Ca2PbF6 (space group P-6); r2SCAN+rVV10; unit cell volume (Z = 1) 116.5 Å³
Hf2TiNbN4 (space group P3m1, No. 156); DFT (r2SCAN); cell volume 86.93 Å³; number of formula units Z 1; volume per atom 10.87 Å³
Ta4CoAs (space group P4/nbm, No. 125); r2SCAN+rVV10; volume of the conventional unit cell 189.8 Å³; number of formula units Z 2; volume per atom 15.82 Å³
Nb4PS9 (space group P3m1, No. 156); r2SCAN+rVV10; cell volume V (14 atoms) 368.5 Å³
Sr2VO4 (space group I4/mmm, No. 139); r2SCANh; conventional cell volume (28 atoms) 367.4 Å³
CaScCCl (space group P63mc); DFT (r2SCAN); conventional cell volume (8 atoms) 157.9 Å³; volume per atom 19.74 Å³
TiTa2Cr (space group P4/mmm); HISS+SOC; conventional cell volume (4 atoms) 64.87 Å³
ZrSi3C2Ge2 (space group P3m1); PET-OMAD-S (machine-learned potential); volume of the conventional unit cell 119.1 Å³; number of formula units Z 1